Calculated properties

Crystal  Symmetry  Case  Functional  Remark  Result
LiMoOsAl intermetallic  F-43m  +1.2% (001) biaxial strain  MS0  -  density of states within about 0.2 eV of the Fermi energy 0.105 states/eV per atom; strain energy E$_{s}$ 3.442 meV per atom; mean in-plane stress σ$_{∥}$ (positive = tensile) 3.331 GPa
Ga$_{4}$AlAsBi$_{4}$  Imm2  -  LDA  -  density of states within about 0.2 eV of the Fermi energy 0.083 states/eV per atom
Ca$_{2}$Fe$_{2}$Ge$_{2}$N  C2/m  -  MS-PBEl  -  density of states within about 0.2 eV of the Fermi energy 0.429 states/eV per atom
TiNb3  P4/nmm  -  WC  -  density of states within about 0.2 eV of the Fermi energy 1.706 states/eV per atom
Pd2Ni2GeSi  P4mm  -  r2SCAN-L  -  density of states within about 0.2 eV of the Fermi energy 0.163 states/eV per atom
CaAuZn2  -  (010) film, about 10 Å thick (on the ordered crystal's own axes), with Li for the outermost Ca  HSE06  doubtful  density of states within about 0.2 eV of the Fermi energy 0.309 states/eV per atom
cobalt arsenic sulfide (CoAsS)  Pmn2$_{1}$  initialized as orthorhombic Pmn2_1  revTPSS  -  density of states within about 0.2 eV of the Fermi energy 0.069 states/eV per atom
PrMn$_{2}$GeSi  I4mm  -  HSE06  -  density of states within about 0.2 eV of the Fermi energy 0.267 states/eV per atom; spin polarization P close to the Fermi level -29.45 %; largest local spin magnetic moment μ$_{spin}$ 4.097 μ_B
Hf$_{2}$VIn intermetallic  P4/mmm  -  optB86b-vdW  -  density of states within about 0.2 eV of the Fermi energy 1.058 states/eV per atom; average electron speed at the Fermi level 2.867 10⁵ m/s
MnSeF  P3m1  -  r2SCAN+rVV10  -  density of states within about 0.2 eV of the Fermi energy 0.324 states/eV per atom; average electron speed at the Fermi level 3.210 10⁵ m/s; spin polarization P close to the Fermi level 99.99 %; largest local spin magnetic moment μ$_{spin}$ 3.991 μ_B
Ta$_{5}$W$_{4}$ intermetallic  I4/mmm  -  PBEsol  -  density of states within about 0.2 eV of the Fermi energy 0.755 states/eV per atom; polycrystalline shear modulus in the Voigt-Reuss-Hill approximation 78.79 GPa; E$_{Hill}$ 214.2 GPa; elastic stiffness constant C$_{11}$ 374.1 GPa; elastic stiffness constant C$_{12}$ 195.7 GPa; elastic stiffness constant C$_{13}$ 189.0 GPa
BaCuZnAl intermetallic  R3m  -  LDA  -  density of states within about 0.2 eV of the Fermi energy 0.579 states/eV per atom; average electron speed at the Fermi level 4.675 10⁵ m/s
Ag4Pd4Ge  I4/mmm  on the lattice of Cu4Ag4Ge  r2SCAN  doubtful  density of states within about 0.2 eV of the Fermi energy 0.374 states/eV per atom
Ba$_{2}$Cu$_{3}$Al intermetallic  Cm  -  HSE06  -  density of states within about 0.2 eV of the Fermi energy 0.577 states/eV per atom
strontium subnitride (Sr$_{2}$N)  R-3m  constrained to the Ba$_{2}$N lattice  LDA  -  density of states within about 0.2 eV of the Fermi energy 0.328 states/eV per atom; average electron speed at the Fermi level 4.819 10⁵ m/s
titanium selenide (Ti$_{3}$Se)  Cmcm  -  PBEsol  -  density of states within about 0.2 eV of the Fermi energy 0.792 states/eV per atom; polycrystalline shear modulus in the Voigt-Reuss-Hill approximation 64.37 GPa; E$_{Hill}$ 167.3 GPa; Poisson's ratio (Voigt–Reuss–Hill average) 0.299; longitudinal wave velocity of the polycrystalline aggregate 6.200 km s⁻¹; aggregate shear-wave velocity V$_{S}$ 3.318 km s⁻¹
Y$_{3}$Tl intermetallic  Pm-3m  -0.75% (111) biaxial strain  TPSS  -  density of states within about 0.2 eV of the Fermi energy 1.463 states/eV per atom; average electron speed at the Fermi level 2.322 10⁵ m/s; strain energy E$_{s}$ 1.056 meV per atom; mean in-plane stress σ$_{∥}$ (positive = tensile) -0.800 GPa
ScBN2  Aem2  -  LDA  -  density of states within about 0.2 eV of the Fermi energy 0.049 states/eV per atom
vanadium copper sulfide (V$_{2}$CuS$_{4}$)  Imm2  -  PBEsol  -  density of states within about 0.2 eV of the Fermi energy 0.652 states/eV per atom
RuPtCoNi5  P4/mmm  -  r2SCAN+rVV10  -  density of states within about 0.2 eV of the Fermi energy 1.040 states/eV per atom; spin polarization P close to the Fermi level -56.86 %; largest local spin magnetic moment μ$_{spin}$ 2.106 μ_B
Mn$_{5}$Pt$_{2}$PdNi$_{2}$ intermetallic  P4/mmm  -  PBEsol  -  density of states within about 0.2 eV of the Fermi energy 0.607 states/eV per atom; spin polarization P close to the Fermi level -32.76 %; largest local spin magnetic moment μ$_{spin}$ 3.714 μ_B
NbCu$_{2}$Zn$_{3}$ intermetallic  P4/mmm  (110) slab, slab thickness = 4.0 Å  r2SCAN  -  density of states within about 0.2 eV of the Fermi energy 0.547 states/eV per atom
TaCu$_{2}$In intermetallic  Fm-3m  +3% (110) biaxial strain  PBEsol  -  density of states within about 0.2 eV of the Fermi energy 0.509 states/eV per atom; average electron speed at the Fermi level 3.293 10⁵ m/s; strain energy E$_{s}$ 18.17 meV per atom; mean in-plane stress σ$_{∥}$ (positive = tensile) 6.232 GPa
LaInGaSn intermetallic  Pmmm  -  LDA  -  density of states within about 0.2 eV of the Fermi energy 0.468 states/eV per atom